Computed values

With r2SCAN+rVV10, we obtain for CuGeO3 (space group No. 12) (at a temperature of 600 K) a median vg (heat carriers, lowest-κ direction) of 1.7 km/s and a median lifetime of the phonons responsible for heat conduction along the hardest heat-flow direction of 8.1 ps.
With r2SCAN, we obtain for MgSiO3 post-perovskite (space group Cmcm) (at 600 K) a median vg (heat carriers, lowest-κ direction) of 4.3 km/s and a median lifetime of the phonons responsible for heat conduction along the hardest heat-flow direction of 1.9 ps.
Calculations on PdBaO2 (space group No. 63) (at a temperature of 600 K) with r2SCAN yield a median phonon group velocity (heat-carrying modes, κ_max direction) of 2.6 km/s and a median τ of heat-carrying phonons along the κ_max direction of 1.7 ps.
Calculations on Mn3AgO8 (space group No. 12) (at a temperature of 300 K) with r2SCAN+U yield a median vg (heat carriers, lowest-κ direction) of 1.5 km/s and a median lifetime of the phonons responsible for heat conduction along the hardest heat-flow direction of 7.1 ps.